crystal  space group  system  measured  theory  remark  result
Zr4TiBi3 intermetallic  Cmcm  -  -  DFT-PBE  -  theoretical density 9.20 g cm⁻³; decomposition energy (negative if stable) 72 meV/atom; cohesive energy per atom 4.97 eV/atom; total density of states (TDOS) at EF 0.79 per eV per atom
Mg3Sb2  P-3m1  -  density 3.99 g/cm³  DFT (r2SCAN)  -  theoretical density 4.01 g cm⁻³; cohesive energy per atom 2.54 eV/atom
InTaO4 (indium tantalate)  Cmcm  -  -  DFT-PBE  -  formation enthalpy -2.2 eV/atom
B1 tantalum carbide  -  (001) plane strained biaxially by -0.8%  unstrained TaC (fcc, Fm-3m): resistivity 30 μΩ cm (293 K)  DFT (r2SCAN)  -  room-temperature resistivity 18 μΩ-cm
Hf2Nb5Pt  P4/mmm  -  -  DFT (r2SCAN)  -  formation enthalpy -0.3 eV/atom
ordered CdTe0.6Se0.4  R3m  -  -  rev-vdW-DF2  -  theoretical density 5.60 g cm⁻³; decomposition energy (negative if stable) 18 meV/atom
lanthanum iodide (La8I7)  P-6m2  -  -  r²SCAN+rVV10  -  cell volume per atom 34 A^3/atom
NiCr2Se2S2  C2/m  -  -  hybrid DFT (HSE06)  -  magnetic moment 0.0 μ_B/atom
ZrSiC2  R3m  at 10 GPa  -  DFT (r2SCAN)  -  volumetric strain -5.347 %
cesium sodium gadolinium phosphide (Cs2NaGdP2)  Ibam  -  -  DFT (r2SCAN)  -  cell volume per atom 34 A^3/atom
TiSnSe  P3m1  (11-20) surface, 6.7 Å film  -  DFT (LDA)  -  workfunction 4.5 eV
ordered Hg0.5Mg0.5Se0.5Te0.5  R3m  -  -  DFT (LDA)  doubtful  lowest optical phonon frequency at Γ (imaginary shown as negative) 21.04 cm⁻¹